DFT results

| compound | symmetry | measured | theory | remark | result |
|---|---|---|---|---|---|
| Cs6Au3BrCl2 | C2/m, No. 12 | - | r2SCAN+rVV10 | - | E_hull 78 meV/atom; cohesive energy 2.89 eV per atom; crystal density 4.79 g/cm³; formation energy with SOC -1.173 eV per atom |
| Pr3Si2S8I | C2/c, No. 15 | density = 4.326 g/cm³ (monoclinic, single crystal, calculated from X-ray cell) | r²SCAN | 4f levels left out | E_hull 0.0 meV/atom; crystal density 4.17 g/cm³; formation energy with SOC -1.689 eV per atom |
| Rb2NaAmBr6 | Fm-3m, No. 225 | - | r2SCAN+rVV10 | - | E_hull 59 meV/atom; cohesive energy 3.32 eV per atom; crystal density 4.27 g/cm³; formation energy with SOC -1.896 eV per atom |
| CsRbCoBr4 | P21/m | - | r2SCAN+U+rVV10 | - | E_hull 0.0 meV/atom; crystal density 4.02 g/cm³ |